| Crystal | Space group | Functional | Result |
|---|---|---|---|
| GeVO4 | I41md | r2SCAN+rVV10 | unit cell volume 227.8 Å³; number of formula units Z 4; volume per atom 9.490 Å³ |
| Ge<sub>3</sub>Si<sub>2</sub>O(PO<sub>4</sub>)<sub>6</sub> | P-31c, #163 | HSE06 | unit cell volume (Z = 2) 919.4 Å³; volume per atom 12.77 Å³ |
| ZrCo<sub>5</sub> | F-43m, #216 | PBE | unit cell volume 304.1 Å³; number of formula units Z 4 |
| BaMg3Te4 | P63/mmc | SevenNet-0 (machine-learned potential) | unit cell volume 487.2 Å³; number of atoms in the cell 16; volume per atom 30.45 Å³ |
| BaPtTe<sub>2</sub> | Cmcm, #63 | optB86b-vdW | unit cell volume 527.8 Å³; number of atoms in the cell 16; volume per atom 32.99 Å³ |
| PbZnS<sub>2</sub> | R-3m, #166 | AM05 | unit cell volume (hexagonal axes, 12 atoms) 248.5 Å³ |
| CaY<sub>2</sub>Zn<sub>2</sub>Au | I4mm, #107 | r2SCAN | unit cell volume (24 atoms) 557.3 Å³ |
| MgAl<sub>2</sub>As<sub>2</sub>S<sub>4</sub> | P-3m1, #164 | optB86b-vdW | unit cell volume 197.1 Å³; number of formula units Z 1 |
| CaAl<sub>2</sub>S<sub>4</sub> | P-3m1, #164 | r2SCAN+rVV10 | unit cell volume 154.9 Å³; number of formula units Z 1 |
| CuPt-ordered InGaSb2 | R3m | PBEsol | unit cell volume (hexagonal axes) 379.2 Å³; number of atoms in the cell 12 |
| ordered SnTe<sub>0.25</sub>Se<sub>1.75</sub> | R3m, #160 | r2SCAN+rVV10 | unit cell volume (hexagonal axes) 988.6 Å³; number of atoms in the cell 36 |
| Li<sub>2</sub>Al<sub>2</sub>CrSbO<sub>8</sub> | Cm, #8 | r2SCAN+U | unit cell volume (56 atoms) 536.5 Å³; volume per atom 9.580 Å³ |
| Rb<sub>2</sub>TiTeO<sub>6</sub> | R3, #146 | r2SCAN | unit cell volume (hexagonal axes, Z = 3) 477.9 Å³ |
| La<sub>3</sub>Mg<sub>4</sub>Sc | P4/mmm, #123 | HSE06 | unit cell volume 235.7 Å³; number of atoms in the cell 8 |
| Hf2TiTe6 | C2/m | rVV10 | unit cell volume 544.7 Å³; number of formula units Z 2; volume per atom 30.26 Å³ |
| Pt2Se3Te | P3m1 | LDA | unit cell volume (6 atoms) 120.9 Å³ |